Y2CuAgSe4 (#8) by MACE-MPA-0 (machine-learned potential) => unit cell volume 404.3 Å³, number of atoms in the cell 16
Nb5WC3 (#156) by rMS-RPBEl => unit cell volume (9 atoms) 123.8 Å³
Cs24Cr7O24(AsO4) (#1) by r2SCAN => unit cell volume 1417 Å³, number of atoms in the cell 60, volume per atom 23.62 Å³
CsRb3Zn2O4 (#8) by r2SCAN => cell volume V 394.6 Å³, number of atoms in the cell 20
K8TeSe3 (#221) by PBEsol => conventional cell volume (12 atoms) 463.7 Å³
CsAsF4 (C2) by SevenNet-l3i5 (machine-learned potential) => conventional cell volume 270.2 Å³, number of formula units Z 2
MoGeO2 (#166) by PBEsol => volume of the conventional unit cell (hexagonal axes) 140.2 Å³, number of atoms in the cell 12
Mg2Pd2In (#127) by r2SCAN => unit cell volume (Z = 2) 179.1 Å³, volume per atom 17.91 Å³